{"compound": "tetragonal U2Co2Au5Ge4", "space_group": "I4/mmm, tetragonal", "method": "DFT (r2SCAN)", "E_form [eV per atom]": -0.25}
{"compound": "hexagonal TaNb3C2N2", "space_group": "P-6m2, hexagonal", "method": "SCAN", "remark": "doubtful: it includes the strain energy of another functional's geometry", "E_form [eV per atom]": -0.94}
{"compound": "cubic PdSnSe", "space_group": "P2_13, cubic", "method": "DFT (r2SCAN)", "E_form [eV per atom]": -0.51}
{"compound": "monoclinic Ta3NbAu", "space_group": "Cm, monoclinic", "method": "MACE-MPA-0 (machine-learned potential)", "E_form [eV per atom]": 0.00}
{"compound": "rhombohedral NbRuIn2Sn3", "space_group": "R3m, rhombohedral", "method": "DFT (r2SCAN)", "E_form [eV per atom]": 0.10}
{"compound": "tetragonal Cu4In", "space_group": "I4/m, tetragonal", "method": "DFT (r2SCAN)", "E_form [eV per atom]": 0.02}
{"compound": "hexagonal MgGa2", "space_group": "P-62m, hexagonal", "lab value": "MgGa2 (phase not stated): formation enthalpy -27.72 kJ/mol (derived from measured fusion and liquid mixing enthalpies, fusion and mixing calorimetry)", "method": "OFR2", "remark": "doubtful: it includes the strain energy of another functional's geometry", "E_form [eV per atom]": 0.00}
{"compound": "TaIr3B4", "space_group": "P63/m", "method": "DFT (r2SCAN)", "E_form [eV per atom]": -0.33}
{"compound": "monoclinic Ga3TeSe2", "space_group": "Cm, monoclinic", "method": "r2SCAN+D3(BJ)", "E_form [eV per atom]": -0.58}
{"compound": "monoclinic K3Zn2PtO6", "space_group": "C2/m, monoclinic", "method": "DFT (r2SCAN)", "E_form [eV per atom]": -1.32}
{"compound": "hexagonal GdCo5", "space_group": "P6/mmm, hexagonal", "method": "DFT (r2SCAN)", "E_form [eV per atom]": -0.06}
{"compound": "cubic AuSbAs", "space_group": "P2_13, cubic", "method": "PET-OMAD-S (machine-learned potential)", "E_form [eV per atom]": -0.05}